Computed values

Crystal  Space group  Functional  Unit-cell volume (24 atoms) [Å³]
W2AlGaSe8 (tungsten aluminum gallium selenide)  Cm  DFT-LDA  488.3